First-principles data

r2SCAN+rVV10 run on Sr6Zn3In2Sn2Se16 [I213] finished: unit-cell volume (Z = 4) = 3226 Å³
MACE-MPA-0 (machine-learned potential) run on HfZr [P6̄m2] finished: unit-cell volume = 45.95 Å³, number of atoms in the cell = 2
r2SCAN run on Bi(IO3)2Cl [P3] finished: unit-cell volume (10 atoms) = 209.9 Å³
LDA run on Sc₃As₂S [Immm] finished: unit-cell volume = 220.2 Å³, number of atoms in the cell = 12
PBE+D3(BJ) run on BiSbSTe₂ [R3m] finished: unit-cell volume (hexagonal axes, Z = 3) = 443.2 Å³, volume per atom = 29.55 Å³
PBE run on Li₆CSe [P6̄m2] finished: unit-cell volume = 107.0 Å³, number of formula units Z = 1
PBEsol run on YFe₁₁Si [Imm2] finished: unit-cell volume = 312.0 Å³, number of atoms in the cell = 26
r2SCAN+rVV10 run on WCo₃Si₅ [I4̄m2] finished: unit-cell volume = 235.3 Å³, number of atoms in the cell = 18
r2SCAN run on Zn5STe4 [R-3m] finished: unit-cell volume (hexagonal axes) = 659.7 Å³, number of formula units Z = 3
rVV10 run on olivine Tm₂ZnS₄ finished: unit-cell volume (Z = 4) = 661.4 Å³
PET-OMat-S (machine-learned potential) run on Mn₂Pd₁₂BiSb [I4/mmm] finished: unit-cell volume (Z = 2) = 515.2 Å³
r2SCAN+rVV10 run on L12 TiIr₃ [Pm3̄m] finished: unit-cell volume (Z = 1) = 56.63 Å³, volume per atom = 14.16 Å³
r2SCAN run on Cs2Ag4CdFe6F26 [C2/m] finished: unit-cell volume (78 atoms) = 1194 Å³, volume per atom = 15.31 Å³
PET-MAD-S 1.6 (machine-learned potential) run on NaCuHgSiS₄ [I4̄] finished: unit-cell volume (Z = 2) = 344.5 Å³
r2SCAN+rVV10 run on CsPd₂Si₂ [I4/mmm] finished: unit-cell volume = 246.6 Å³, number of formula units Z = 2
HSE06 run on TaTi₃Mo₄ [Pmmm] finished: unit-cell volume (Z = 1) = 126.5 Å³
PET-OMAD-S (machine-learned potential) run on hexagonal OsB₂ finished: unit-cell volume (Z = 2) = 53.64 Å³, volume per atom = 8.941 Å³
PBEsol run on Mo₂IrNi [Pmmm] finished: unit-cell volume (Z = 1) = 54.87 Å³
r2SCAN run on CsFeMoO₅ [P2₁2₁2₁] finished: unit-cell volume = 710.1 Å³, number of formula units Z = 4
PET-OMat-S (machine-learned potential) run on Na₂Pt₄SeS₅ [Cm] finished: unit-cell volume = 517.3 Å³, number of formula units Z = 2
EAM (force field) run on PtAgCu3 [R3m] finished: unit-cell volume (hexagonal axes) = 202.7 Å³, number of formula units Z = 3
PET-OMAD-S (machine-learned potential) run on MgHg₆Te₇ [R3m] finished: unit-cell volume (hexagonal axes) = 1447 Å³, number of atoms in the cell = 42
SevenNet-0 (machine-learned potential) run on KLiRhF₆ [P312] finished: unit-cell volume = 142.2 Å³, number of atoms in the cell = 9, volume per atom = 15.79 Å³
MACE-MPA-0 (machine-learned potential) run on Ta₂Ti₃Ir [R3̄m] finished: unit-cell volume (hexagonal axes, Z = 3) = 301.2 Å³